r2SCAN run on Ag₃P₃H₄ (C2/c, no. 15) finished: unit cell volume (Z = 4) = 696.4 Å³
r2SCAN run on RbCrH2O (Cmcm) finished: cell volume V = 300.0 Å³, number of atoms in the cell = 20
N12 run on AgAu (Pmma, no. 51) finished: unit cell volume (Z = 2) = 68.75 Å³
PET-MAD-S 1.6 (machine-learned potential) run on Ba2LaRh (P4/nmm) finished: volume of the conventional unit cell (Z = 2) = 335.0 Å³
HSE06 run on KAuCl₂ (C2/m, no. 12) finished: unit-cell volume (Z = 2) = 314.1 Å³
GFN1-xTB (tight binding) run on TlGa3Al2P6 (P3m1) finished: volume of the unit cell = 281.5 Å³, number of formula units Z = 1, volume per atom = 23.46 Å³
PBEsol run on Li₄BaSe₂I₂ (P4/mmm, no. 123) finished: volume of the unit cell = 261.8 Å³, number of atoms in the cell = 9
PBEsol run on Ba₄Co (Pm3̄m, no. 221) finished: cell volume V (5 atoms) = 214.2 Å³
r²SCAN+rVV10 run on ErOCl (P6₃mc, no. 186) finished: unit cell volume = 221.9 Å³, number of formula units Z = 4, volume per atom = 18.49 Å³
PET-MAD-S 1.6+D3(BJ) (machine-learned potential) run on Pb2Cd3S4Se (Imm2) finished: conventional cell volume = 586.3 Å³, number of formula units Z = 2
r2SCAN run on Nb₂MoCr (Imma, no. 74) finished: volume of the conventional unit cell = 253.0 Å³, number of atoms in the cell = 16
PBEsol run on AsP3 (R3) finished: unit cell volume (hexagonal axes, 12 atoms) = 232.7 Å³, volume per atom = 19.39 Å³
PET-OMat-S (machine-learned potential) run on Nb₃Ru (C2/m, no. 12) finished: unit cell volume = 136.4 Å³, number of atoms in the cell = 8, volume per atom = 17.05 Å³
LAK run on spinel tin(IV) nitride (Fd3̄m, no. 227) finished: unit cell volume (56 atoms) = 760.5 Å³
r²SCAN+rVV10 run on O3-NaScO₂ (R3̄m, no. 166) finished: unit cell volume (hexagonal axes) = 138.8 Å³, number of atoms in the cell = 12
r2SCAN run on InGa₃Sn (P1̄, no. 2) finished: volume of the conventional unit cell (Z = 2) = 221.5 Å³
r²SCAN+rVV10 run on C14H10CdN2O5 (P2/c) finished: volume of the unit cell = 625.3 Å³, number of atoms in the cell = 64
PBE run on In3GaBi4 (Cm) finished: volume of the conventional unit cell = 615.9 Å³, number of formula units Z = 2
r²SCAN+D3 run on LiFePO4 (Pnma) (remark: D3 may have made this false) finished: unit-cell volume (Z = 4) = 289.8 Å³
PBE run on NbV2C3 (Immm) finished: volume of the conventional unit cell = 118.8 Å³, number of atoms in the cell = 12
r2SCAN run on CsCl-type MgRh finished: unit cell volume (Z = 1) = 29.50 Å³
PET-OMAD-S (machine-learned potential) run on half-Heusler HfPtPb finished: volume of the unit cell (12 atoms) = 261.8 Å³
MACE-MPA-0 (machine-learned potential) run on CuHg2InTe4 (Cm) finished: cell volume = 545.2 Å³, number of formula units Z = 2
PET-OMAD-S (machine-learned potential) run on Cu6GaPb (Pmm2) finished: unit cell volume = 107.6 Å³, number of atoms in the cell = 8, volume per atom = 13.45 Å³
r2SCAN run on HfNbFe₄ (F4̄3m, no. 216) finished: cell volume = 337.4 Å³, number of atoms in the cell = 24, volume per atom = 14.06 Å³
HSE06 run on beryllia (P4₂/mnm, no. 136) finished: volume of the unit cell = 56.72 Å³, number of atoms in the cell = 8
r2SCAN run on RuRh₃ (Pm3̄m, no. 221) finished: unit cell volume = 54.62 Å³, number of atoms in the cell = 4
LDA run on ScInN2 (Pna21) finished: cell volume = 230.7 Å³, number of atoms in the cell = 16, volume per atom = 14.42 Å³
SevenNet-0 (machine-learned potential) run on Ti2AgCu3 (P3m1) finished: cell volume V = 89.03 Å³, number of atoms in the cell = 6
optPBE-vdW run on SnSi₇ (R3, no. 146) finished: cell volume (hexagonal axes, 24 atoms) = 486.8 Å³
r²SCAN+rVV10 run on GdCu₃O₃ (P2/c, no. 13) finished: unit-cell volume = 996.8 Å³, number of formula units Z = 10
vdW-DF2 run on RbBa₂P₅O₁₅ (Pc, no. 7) finished: conventional cell volume (46 atoms) = 730.9 Å³